Calculated properties

formula; symmetry; theory; result
Mg1 O1; -; rVV10; "cell volume V 76.96 Å³; number of formula units Z 4"
InGa3Al2As6; P3m1; MACE-MPA-0 (machine-learned potential); unit cell volume (12 atoms) 294.0 Å³
Al7 Rh1; P4/mmm, tetragonal; HSE06; "cell volume V 122.2 Å³; number of formula units Z 1"
rock-salt YSb; -; PBEsol; "unit-cell volume 228.9 Å³; number of atoms in the cell 8"
Fe1 Ir5; Cmmm, orthorhombic; r2SCAN; "volume of the unit cell 167.0 Å³; number of atoms in the cell 12; volume per atom 13.92 Å³"
Mg5 O6 Zn1; P31m, trigonal; optB88-vdW; volume of the unit cell (12 atoms) 147.6 Å³
MgZrN2; R-3m; r2SCAN; "unit cell volume (hexagonal axes) 137.6 Å³; number of atoms in the cell 12; volume per atom 11.47 Å³"
Zr8Ir5RhCo2; Cm; SevenNet-l3i5 (machine-learned potential); "unit cell volume 579.4 Å³; number of formula units Z 2; volume per atom 18.11 Å³"